Simulation summary

monoclinic lithium gallium niobium oxide LiGa2NbO6 (#15) / r2SCAN / formation energy relative to the convex hull: 48 meV atom⁻¹ / atomization energy per atom: 5.48 eV per atom / calculated density: 4.93 g/cm3
tetragonal lanthanum iridium palladium arsenide La2Ir3PdAs4 (#115) / r2SCAN / imaginary part of the interband dielectric function at 3 eV: 11 / imaginary part of the interband dielectric function at 5 eV: 9.4
orthorhombic RbNpSbO6 (#74) / r²SCAN+U / formation energy relative to the convex hull: 0.0 meV atom⁻¹ / calculated density: 5.90 g/cm3
Sc2In4O9 (P-3c1), ion: O, by: vacancy, directions: 3 / r²SCAN (on a learned potential's structures, which DFT didn't relax again where its forces were small, with any size correction from that potential's own relaxations) / oxygen vacancy migration energy for three-dimensional diffusion: 0.89 eV
hexagonal cesium ruthenium chloride Cs3Ru2Cl9 (#194) / r²SCAN+rVV10 / ruthenium electric field gradient (Vzz): 17.6 ×10²¹ V/m² / (Vxx − Vyy)/Vzz at the Ru site: 0.00 / absolute value of the nuclear quadrupole coupling constant of ruthenium: 196 MHz / max. NQR freq. (Ru): 58.7 MHz
hexagonal titanium chromium aluminum nitride Ti4CrAlN2 (11-20) surface (#187), 4.4 Å thick / PBEsol / magnetic moment per atom: 0.0 μB/atom
trigonal silver tin gallium fluoride AgSnGaF6 (#143), biaxially strained by -3% in the (0001) plane / r2SCAN / wavenumber of the lowest-lying optical phonon at the Brillouin zone centre (negative if imaginary): 64.98 cm^-1 / ⟨ε∞⟩: 3.038 / directionally averaged long-wavelength refractive index: 1.743 / optical anisotropy Δn (ne − no): -0.088
rhombohedral bismuth indium sulfide Bi3InS6 (#160) / r²SCAN+rVV10 / calculated density: 6.16 g/cm3 / energy relative to competing phases: 42 meV atom⁻¹ / atomization energy per atom: 3.37 eV per atom
a-La0.6Zr0.4OxNy (N/(N+O) = 0.1) / r²SCAN+rVV10 (remark: a learned potential made the glass) / mass density (ρ): 5.99 g/cm3
tetragonal intermetallic Ti2Ru3Sn (#123) / r2SCAN / resistivity–mean free path product along the worst axis: 204 ×10⁻¹⁶ Ω m²
Mg2Ag8Sb (C2/m) / r2SCAN / calculated bandgap: 0.0 eV
orthorhombic ZrSi (001) on rhombohedral GeTe (11-20) / r²SCAN+rVV10 / d_min (film–substrate): 2.37 angstrom / interface dipole potential step ΔV: -1.04 eV